DFT results

* Na2LiNiH6 [Fm-3m]: PBEsol+DMFT Sommerfeld coefficient 6.46 mJ/(mol K²)
* ZnRh2Ba2 [C2/c, No. 15]: PBEsol+DMFT Sommerfeld coefficient 4.890 mJ/(mol K²)